First-principles data

- NaAsTe₂ in R3̄m, No. 166: r2SCAN+rVV10 with independent particles and G0W0's gap, at 1064 nm birefringence at 1064 nm, if that lies below the direct gap 1.261, refractive index at 1064 nm, if that lies below the direct gap 4.74